HfS₂ (hafnium disulphide) (R3̄m, no. 166), neutral sulfur-site vacancy (V_S), sulfur chemical potential at its upper limit by r2SCAN+rVV10 → formation energy 3.8 eV
CdZn₃Te₄ (R3m, no. 160), neutral copper in an interstitial position (Cuᵢ), 32-atom supercell, referenced to the pure elements by MACE-MPA-0 (machine-learned potential) → formation energy 1.1 eV
MoSTe (P6̄m2, no. 187), neutral sulfur-on-tellurium antisite defect (S_Te), 54-atom supercell, referenced to the pure elements by DFT (LDA) (remark: doubtful: it includes the strain energy of another functional's geometry) → formation energy -1.3 eV
Ca₈BiSb₅ (I4̄, no. 82), neutral interstitial calcium (Caᵢ), 28-atom supercell, referenced to the pure elements by DFT (r2SCAN) → formation energy 0.2 eV
Ti8CN4 (R-3m), neutral Ar interstitial, 26-atom cell, from the pure elements by r2SCAN+D3(BJ) → formation energy 7.7 eV
Cs₂NaAsBr₆ (Fm3̄m, no. 225), neutral copper in an interstitial position (Cuᵢ), 30-atom supercell, referenced to the pure elements by DFT-PBEsol → formation energy 1.3 eV
Nb₅Ga₂Sb (I4/mcm, no. 140), neutral antimony-site vacancy (V_Sb), 32-atom supercell, referenced to the pure elements by SevenNet-l3i5 (machine-learned potential) → formation energy 4.3 eV
Sc₇Ga₃N₂ (Cmmm, no. 65), neutral nitrogen-site vacancy (V_N), 24-atom supercell, referenced to the pure elements by DFT (r2SCAN) → formation energy 5.2 eV
InGa₇Te₂Se₆ (P3m1, no. 156), neutral hydrogen in an interstitial position (Hᵢ), 48-atom supercell, referenced to the pure elements by DFT (LDA) (remark: doubtful: it includes the strain energy of another functional's geometry) → formation energy 1.3 eV
ScPt₅Si (P4/mmm, no. 123), neutral interstitial platinum (Ptᵢ), 28-atom supercell, referenced to the pure elements by DFT-PBEsol → formation energy 3.0 eV
MgAg₃ZnGa (P2₁/m, no. 11), neutral gallium-on-zinc antisite defect (Ga_Zn), 36-atom supercell, referenced to the pure elements by DFT-PBEsol → formation energy 0.0 eV
Sn₂Pt₂SSe₇ (P1, no. 1), neutral selenium-on-platinum antisite defect (Se_Pt) (next to 6 Se), 36-atom supercell, referenced to the pure elements by DFT (LDA) (remark: doubtful: it includes the strain energy of another functional's geometry) → formation energy 1.6 eV
Sn₄As₃S (Cmmm, no. 65), neutral boron in an interstitial position (Bᵢ), 32-atom supercell, referenced to the pure elements by hybrid DFT (HSE06) (remark: doubtful: it includes the strain energy of another functional's geometry) → formation energy 1.4 eV
TiIrSi (Pnma, no. 62), neutral iridium-on-silicon antisite defect (Ir_Si), 24-atom supercell, referenced to the pure elements by PET-MAD-S 1.6 (machine-learned potential) → formation energy 2.3 eV
Cs₂LiCoC₆N₆ (Fm3̄m, no. 225), neutral carbon-site vacancy (V_C), 32-atom supercell, referenced to the pure elements by MACE-MPA-0 (machine-learned potential) → formation energy 2.8 eV
NaPb₂BiS₄ (P2/m, no. 10), neutral lead-site vacancy (V_Pb), lead chemical potential at its upper limit by r2SCAN+rVV10 → formation energy 1.9 eV
CdHg₄Zn₃S₈ (P3m1, no. 156), neutral mercury-site vacancy (V_Hg) (site 2 of 4), 48-atom supercell, referenced to the pure elements by r2SCAN+D3(BJ) (remark: doubtful: it includes the strain energy of another functional's geometry) → formation energy 2.5 eV
Cu₂Ga₂SeTe₃ (C2, no. 5), neutral selenium-site vacancy (V_Se), 32-atom supercell, referenced to the pure elements by hybrid DFT (HSE06) (remark: doubtful: it includes the strain energy of another functional's geometry) → formation energy 2.8 eV
Hf2S2SeTe (P1), neutral Li interstitial, 24-atom cell, from the pure elements by r2SCAN+D3(BJ)-ATM → formation energy -1.6 eV
Ti₃GeO₈ (P2, no. 3), neutral interstitial oxygen (Oᵢ), 24-atom supercell, referenced to the pure elements by rMS-RPBEl (remark: doubtful: it includes the strain energy of another functional's geometry) → formation energy 2.9 eV
InScO₃ (R3m, no. 160), neutral oxygen-site vacancy (V_O) (site 1 of 3), 35-atom supercell, referenced to the pure elements by DFT-PBEsol → formation energy 6.3 eV
InGa₂Te₃, neutral gallium-on-tellurium antisite defect (Ga_Te) (site 6 of 6) in a sheet, 36-atom supercell, referenced to the pure elements by hybrid DFT (HSE06) (remark: doubtful: it includes the strain energy of another functional's geometry) → formation energy 2.9 eV
BaCu₂Sb₂ (P4/nmm, no. 129), neutral barium-site vacancy (V_Ba), 30-atom supercell, referenced to the pure elements by r2SCAN+SOC (remark: doubtful: it includes the strain energy of another functional's geometry) → formation energy 4.0 eV
In₂TeSe (R3̄m, no. 166), neutral selenium-on-tellurium antisite defect (Se_Te), 28-atom supercell, referenced to the pure elements by hybrid DFT (HSE06) (remark: doubtful: it includes the strain energy of another functional's geometry) → formation energy -0.2 eV